DFT results

Q: What does r2SCAN meta-GGA give for HfPd2Cu (P4/mmm, No. 123)?
A: The energy above hull is 90 meV/atom, the cohesive energy is 5.19 eV/atom, the states at Fermi level is 0.28 per eV per atom, the unenhanced Sommerfeld coefficient is 2.68 mJ/(mol K²), the density is 12.08 g/cm³ and the formation energy with spin-orbit coupling is -0.574 eV/atom.

Task: estimate the r²SCAN+rVV10 result for Rb3PtP2 (C2/c, No. 15).
Answer: energy above hull 53 meV/atom, cohesive energy 3.13 eV/atom, states at Fermi level 0.13 per eV per atom, unenhanced Sommerfeld coefficient 1.80 mJ/(mol K²), density 4.57 g/cm³ and formation energy with spin-orbit coupling -0.501 eV/atom